Simulation summary

Within TM, Nb4C2SnS (P-6m2) is found to have a conventional cell volume of 116.9 Å³ and a number of atoms in the cell of 8.

Within PET-OMAD-S (machine-learned potential), CaAl2Ge2 (P-3m1) is found to have a unit-cell volume of 105.8 Å³, a number of atoms in the cell of 5 and a volume per atom of 21.15 Å³.

ZrNi6Al (P4/mmm) was studied in r2SCAN, where its volume of the unit cell equals 94.90 Å³ and its number of formula units Z equals 1.

Within PBEsol, ordered K0.5Na0.5Mg0.25Zn0.75P (Fmm2) is found to have a volume of the unit cell of 1014 Å³, a number of atoms in the cell of 48 and a volume per atom of 21.13 Å³.

BaAgO2 (Cmmm) was studied in PBEsol (remark: doubtful: it relaxed to a cell whose proportions differ from the given one's by over 8%), where its volume of the conventional unit cell (Z = 2) equals 130.2 Å³.

NaCuPtO4 (C2/m) was studied in r2SCAN+U, where its unit cell volume (28 atoms) equals 339.1 Å³.

Within PBEsol, Nb10W (C2/m) is found to have a unit cell volume (22 atoms) of 380.7 Å³.

InBSb2 (P3m1) was studied in PBEsol, where its unit cell volume equals 101.2 Å³ and its number of atoms in the cell equals 4.

VIr5P (P4/mmm) was studied in r2SCAN, where its unit cell volume equals 98.49 Å³ and its number of atoms in the cell equals 7.

Within SevenNet-l3i5 (machine-learned potential), LaBiAl2O6 (P4/mmm) is found to have a unit cell volume of 110.1 Å³ and a number of atoms in the cell of 10.

DyBiBr6 (C2) was studied in rev-vdW-DF2, where its unit cell volume equals 560.2 Å³, its number of formula units Z equals 2 and its volume per atom equals 35.01 Å³.

Rh7Ir3 (C2/m) was studied in PBEsol, where its unit-cell volume equals 273.0 Å³ and its number of formula units Z equals 2.

Within r2SCAN+D4, SbNTeO7 (P1) is found to have a unit-cell volume of 139.6 Å³ and a number of formula units Z of 1.

Ni3Ga2Al (P4/mmm) was studied in PBEsol, where its volume of the conventional unit cell (6 atoms) equals 70.83 Å³.

Within r2SCAN, Sn2Ge3Te5 (Immm) is found to have a unit-cell volume of 577.9 Å³, a number of formula units Z of 2 and a volume per atom of 28.89 Å³.

Ba4FeCoO6 (C2/m) was studied in CHGNet 0.3.0 (machine-learned potential), where its unit-cell volume (Z = 2) equals 437.2 Å³.

CsAgTe (Cmcm) was studied in r2SCAN, where its unit cell volume equals 515.9 Å³, its number of formula units Z equals 4 and its volume per atom equals 42.99 Å³.

Within LDA, CuAu-ordered AlGaAs2 (P-4m2) is found to have a unit cell volume of 90.23 Å³ and a number of formula units Z of 1.

MgNbOsAl (F-43m) was studied in HSE06, where its unit cell volume equals 245.3 Å³ and its number of formula units Z equals 4.

MgMoCu2 (P4/mmm) was studied in PBEsol, where its volume of the conventional unit cell equals 55.63 Å³, its number of formula units Z equals 1 and its volume per atom equals 13.91 Å³.

Zr5Cu2Ga (I4/mmm) was studied in PBEsol, where its unit cell volume (Z = 2) equals 291.7 Å³.

Within GFN1-xTB (tight binding), ZrSi3C4 (Amm2) is found to have a unit cell volume of 199.4 Å³ and a number of formula units Z of 2.

chalcopyrite CuInS2 (I-42d) was studied in r2SCAN, where its cell volume equals 339.3 Å³ and its number of atoms in the cell equals 16.

ordered W0.5Mo0.5SSe (P-6m2) was studied in optB86b-vdW, where its unit cell volume (6 atoms) equals 115.0 Å³.